First-principles data

Ga2 Mn5 V1 (space group I4/mmm)
functional: r2SCAN
unscreened Drude ħω_p: 3.52 eV
lowest unscreened intraband plasma energy over electric-field directions: 2.96 eV
energy of the lowest plasmon mode: 15.05 eV
plasmonic quality factor −ε_1/ε_2 at 633 nm: 0.03
fraction of incident sunlight absorbed by an opaque specimen: 45 %
visible light transmittance of a 10 nm film: 25 %

Pd1 Pt4 Rh4 (space group I4/mmm)
functional: r2SCAN
absorption cross section per unit volume of a small sphere in water from 400 to 700 nm: 8.9 μm²/μm³
absorption cross section per unit volume of a small sphere in water from 700 to 1350 nm: 1.9 μm²/μm³

TlCuO (space group I-4m2)
functional: r2SCAN+U
ρ_calc: 8.23 g/cc
formation energy with respect to competing phases: 8 meV atom⁻¹

Ca1 O3 Zn2 (space group P3m1), at 12 GPa
functional: PBEsol
unit cell dimension a: 3.258 Å
cell parameter along the c axis: 8.070 Å
ρ_calc: 4.899 g/cc
mean nearest-neighbor separation: 1.951 Å
shortest Zn–neighbor distance in the first coordination shell: 1.904 Å
d_max from Zn to its first coordination shell: 1.970 Å

Cs₂SnCl₆(111)/SnS₂(0001) interface
functional: r2SCAN+rVV10 with HSE06 band edges
barrier height for holes going from the film to the substrate: -0.558 eV
barrier height for electrons going from the substrate to the film: 1.08 eV

CuMgVO4 (space group Cmcm), Mo on V's site
functional: r2SCAN with HSE06 band edges
remark: further charges may be stable
photoluminescence linewidth at room temperature for recombination of a valence-band hole with the defect in charge state 0: 0.48 eV

Mg1 S8 Sr3 Y3 (space group R3̄m)
functional: r2SCAN+rVV10
maximum ρλ over the transport axes: 42.8 ×10⁻¹⁶ Ω m²

Ca1 O10 S6 Sb10 (space group C2/c), S vacancy (VS), site 8f at 0.2 0.48 0.97
functional: r2SCAN with HSE06 band edges
remark: further charges may be stable; The perfect crystal gains by a distortion that a defect or a carrier set off in another calculation, so it is probably unstable at 0 K, and these numbers are for the undistorted form
zero-phonon line (ZPL) for hole capture at q = +1: 1.50 eV

Cu1 Rh2 (space group P3̄m1), neutral Cu on the Rh site (CuRh), 27-atom cell, Rh-rich
functional: optPBE-vdW
remark: doubtful: it includes the strain energy of another functional's geometry
E_form: -0.12 eV

hexagonal diamond silicon (space group P6₃/mmc), +4.5% shear strain between [1-100] and [0001]
functional: HSE06
computed minimum vertical band gap: 1.594 eV
elastic strain energy: 6.837 meV atom⁻¹
tangential stress: 2.419 GPa
measured: unstrained Si (Fd-3m): smallest direct gap = 3.38 eV (298 K, approximate, transition at zone centre, electromodulation reflectance)

Fe3Pt2 (space group P-3m1), on the lattice of Fe3Ni2
functional: PBEsol
density of electronic states g(E) within roughly 0.2 eV on either side of the Fermi level: 1.187 states/eV per atom
spin polarisation near the Fermi level: -48.06 %
largest local spin magnetic moment μ_spin: 2.594 μ_B
K_u: -20.36 MJ/m³
M_orb for the most magnetic atomic species: 0.062 μ_B

YUSe4 (space group C2/m)
functional: r2SCAN+rVV10
CB effective mass m_n* within the layers: 5.6 m0
density-of-states mass of conduction electrons: 6.6 m0
effective density of states at the conduction band edge at room temperature: 4.2e+20 cm⁻³
separation between the lowest conduction band and the next one of the same spin: 0.03 eV
hole effective mass m_p*: 1.2 m0
effective mass of holes within the layers: 0.98 m0

amorphous In45Sn40W15 oxide
functional: r2SCAN+rVV10
remark: a learned potential made the glass
electronic dielectric constant: 4.29
static dielectric constant ε_0: 16.1

Ga2 O7 Si2(010) surface (space group P2₁/c), terminated by 2 O, with Ga beneath, from the bulk band edges
functional: HSE06
CBM depth below vacuum: 3.36 eV

Ag3PSe4 (space group P-43n)
functional: r2SCAN
mean atoms-in-molecules (AIM) charge on Ag: 0.37 e
mean atoms-in-molecules (AIM) charge on P: 0.50 e
mean atoms-in-molecules (AIM) charge on Se: -0.41 e

Ba2 N6 Ti1 Y2 Zr1 (space group C2)
functional: HSEsol, of the electrons alone, at long wavelengths
double refraction: 0.122
refractive index: 2.618

Ag3 F1 S1 (space group R3)
functional: r2SCAN
remark: doubtful
mean electronic dielectric constant ε_∞: 6.499
directionally averaged long-wavelength refractive index: 2.549

B1 La2 Rh6(110) surface (space group Fm3̄m), terminated by a half layer of Rh, with La₂Rh₂B beneath
functional: r2SCAN
surface formation energy: 1.71 J/m2

ordered MgTe₀.₅Se₀.₅ (space group Cm), conduction electrons
functional: r2SCAN + SOC
thermopower S with 1e+18 carriers/cm³ at room temperature: -297 μV K⁻¹
thermopower S with 1e+19 carriers/cm³ at room temperature: -123 μV K⁻¹
thermopower S with 1e+20 carriers/cm³ at room temperature: -49 μV K⁻¹

Ga1 Pt5 Si1 (space group P4/mmm)
functional: r2SCAN
mean atoms-in-molecules (AIM) charge on Pt: -0.53 e
mean atoms-in-molecules (AIM) charge on Ga: 1.02 e
mean atoms-in-molecules (AIM) charge on Si: 1.64 e

ZrSnSe3S (space group Pmn21)
functional: r2SCAN+rVV10
B_0: 30 GPa

H6 Lu1 Os1 (space group R3̄m)
functional: PBEsol
lowest zone-centre optic mode frequency (negative when imaginary): -593.0 cm⁻¹

Hf1 Ir1 Pt2 (space group P4/mmm)
functional: r2SCAN
dip position in the reflection spectrum: 550 nm
reflectivity at the bottom of the spectral dip: 47 %

erbium orthovanadate (ErVO₄) (space group I4₁/amd), conduction electrons
functional: r2SCAN + SOC
thermopower S with 1e+18 carriers/cm³ at 600 K: -608 μV K⁻¹
thermopower S with 1e+19 carriers/cm³ at 600 K: -411 μV K⁻¹
thermopower S with 1e+20 carriers/cm³ at 600 K: -220 μV K⁻¹
thermopower S with 1e+21 carriers/cm³ at 600 K: -74 μV K⁻¹

As1 Ba2 Pb1 Sb1 (space group P2₁/m)
functional: r2SCAN+rVV10
mean energy of the filled antimony 5s states measured from the valence band edge: -8.60 eV
occupation n_5p per Sb atom: 4.0
mean energy of the filled antimony 5p states measured from the valence band edge: -1.72 eV
occupation n_4s per As atom: 1.8
mean energy of the filled arsenic 4s states measured from the valence band edge: -9.53 eV
occupation n_4p per As atom: 4.6

Ag(110) on a cubic CdS(110) substrate
functional: r2SCAN+rVV10
minimum distance across the interface d_min: 2.52 Å
dipole-induced potential shift at the interface: -0.91 eV

BaSr3Ni (space group Pm-3m)
functional: r2SCAN
CIE 1976 lightness: 76
CIE 1976 a* coordinate: -2
CIELAB b*: -4
chroma in the CIE L*a*b* colour space: 5

Ba1 Si1 Zn1 (space group P6₃/mmc)
functional: r2SCAN + SOC
remark: The undoped crystal's own electrons and holes change the coefficient by 10 μV/K or more up to 10²¹ per cm³ at 300 K, up to 10²¹ at 600 K and up to 10²¹ at 900 K, and the second set's often at heavier doping and lower temperature too. Those values, of which some even have their sign reversed, hang on the overlap, and on giving electrons and holes the same relaxation time. r2SCAN can close a real gap. HSE06 gives these bands no gap
intrinsic σ/τ at room temperature: 90 ×10¹⁸ per Ω m s
intrinsic σ/τ at 600 K: 91 ×10¹⁸ per Ω m s
intrinsic σ/τ at 900 K: 93 ×10¹⁸ per Ω m s

FeAlO3 (space group C2/m)
functional: r2SCAN+U
magnetization M: 0.00 μB/atom
measured: FeAlO3 (orthorhombic, Pna21): saturation moment per atom = 0.08 μB (powder, approximate, spontaneous magnetization per Fe)

RbAsH2 (space group Pmmn)
functional: r2SCAN shifted to the HSE06 gap
computed absorption edge offset above E_g: 0.04 eV
absorption threshold for vertical transitions at α = 10 μm⁻¹: 3.45 eV
α_dir(589 nm): 0.00 per μm
ideal PCE at 0.5 μm absorber thickness (direct transitions only): 12.1 %

Cl3 N2 P1 Sr6 (space group C2/m)
functional: r2SCAN+rVV10
hole effective mass m_h* at 9° from [100]: 6.0 m0
b-axis hole effective mass: 6.4 m0
hole effective mass at 9 degrees from the direction perpendicular to the ab plane: 37 m0

Au1 O2 Rh1 (space group P6₃/mmc), at 300 K
functional: r2SCAN
frequency at 50% cumulative lattice thermal conductivity: 111 cm⁻¹
frequency at 90% cumulative lattice thermal conductivity: 233 cm⁻¹